r2SCAN+rVV10 predicts that LiBaSb [No. 194] has a volume of the conventional unit cell (Z = 2) of 189.8 Å³ and a volume per atom of 31.63 Å³. DFT-r2SCAN gives LiTaO₂ [No. 194] a volume of the conventional unit cell (8 atoms) of 75.97 Å³. PET-MAD-S 1.6 (machine-learned potential) predicts that Ga4AlIn3As6Sb2 [Cm] has a volume of the conventional unit cell of 844.6 Å³ and a number of atoms in the cell of 32. PET-OMat-S (machine-learned potential) predicts that HfZr₂TiSi₄ [No. 6] has a volume of the conventional unit cell (8 atoms) of 135.6 Å³ and a volume per atom of 16.94 Å³. DFT-r2SCAN predicts that MgCd3O4 [Pm-3m] has a volume of the conventional unit cell of 99.81 Å³ and a number of formula units Z of 1. rVV10 gives BaO4 [P2/m] a volume of the conventional unit cell of 78.46 Å³ and a number of atoms in the cell of 5. DFT (LDA) predicts that TaNb2B6 [R-3m] has a volume of the conventional unit cell (hexagonal axes, Z = 3) of 239.6 Å³. r2SCAN+U gives SrMnO3 [C2221] a volume of the conventional unit cell of 467.2 Å³ and a number of formula units Z of 8.